Computed values

Formula & Symmetry & Theory & Cell volume (4 atoms) [Å³] \\
\hline
Nb2MoRu & P4/mmm & GGA-PBEsol & 63.51 \\